Simulation summary

formula; symmetry; functional; remark; result
Ni3Mn3S8; R-3m; r²SCAN; -; cell volume (hexagonal axes, 42 atoms) 675.4 Å³
Pt2Cu; P-3m1; r²SCAN; -; "unit cell volume 42.59 Å³; number of formula units Z 1"
Zr2GaC; R3m; WC; -; "cell volume (hexagonal axes) 199.5 Å³; number of atoms in the cell 12"
Ni5Pt6Sn; Immm; r²SCAN; -; conventional cell volume (24 atoms) 331.7 Å³
antiperovskite Sc3InN; -; r²SCAN; -; cell volume (5 atoms) 88.40 Å³
Pb3HgSeTe3; Amm2; GGA-PBEsol; -; "unit cell volume 508.7 Å³; number of atoms in the cell 16"
AuAsO4; C2/c; LDA; -; "unit cell volume 351.6 Å³; number of formula units Z 4"
cubic double perovskite Cs2InSbBr6; -; PET-OMat-S (machine-learned potential); -; "volume of the conventional unit cell 1665 Å³; number of atoms in the cell 40; volume per atom 41.63 Å³"
Y2Rh4InGe3; P-4m2; r²SCAN; -; "volume of the conventional unit cell 182.2 Å³; number of atoms in the cell 10; volume per atom 18.22 Å³"
Mg2Mn5STe6; R3m; GGA-PBEsol; not the ground state; unit cell volume (hexagonal axes, 42 atoms) 1246 Å³
PdFe5; P-6m2; GGA-PBE; doubtful; "cell volume (6 atoms) 69.35 Å³; volume per atom 11.56 Å³"
Pb2Ge3C; Cm; LDA; -; "unit cell volume (Z = 2) 267.0 Å³; volume per atom 22.25 Å³"
Ru2Co11NiZn2; I4/mmm; PET-OMat-S (machine-learned potential); -; unit cell volume (32 atoms) 365.0 Å³
RbCr2BrCl4; P4/mmm; GGA-PBE; -; cell volume (16 atoms) 589.4 Å³
TbErCu2O4; P-3m1; r²SCAN; -; unit cell volume (8 atoms) 121.4 Å³
Sc2Ge3O9; P63/mcm; r²SCAN; -; unit cell volume (28 atoms) 363.4 Å³
SnSbTe; P-3m1; r²SCAN; -; unit cell volume (Z = 4) 400.9 Å³
Zr2Al; Cmcm; PET-MAD-S 1.6 (machine-learned potential); -; "unit cell volume 247.3 Å³; number of atoms in the cell 12"
ZnGeO3 (zinc metagermanate); Amm2; SevenNet-0 (machine-learned potential); -; volume of the conventional unit cell (Z = 2) 147.6 Å³
CsNaPt; Pnma; GGA-PBE; -; "volume of the unit cell 382.9 Å³; number of atoms in the cell 12; volume per atom 31.91 Å³"
Mg3Sc2O6; R3m; GGA-PBEsol; -; "volume of the unit cell (hexagonal axes) 399.6 Å³; number of formula units Z 3"
Cu9P; Cmmm; r²SCAN; -; "cell volume V 231.4 Å³; number of formula units Z 2"
Ca2TiSnPN3; Pm; HSE; -; "unit cell volume 118.6 Å³; number of atoms in the cell 8"
Ca2PtPd; Fm-3m; LDA; -; "cell volume V (Z = 4) 315.1 Å³; volume per atom 19.69 Å³"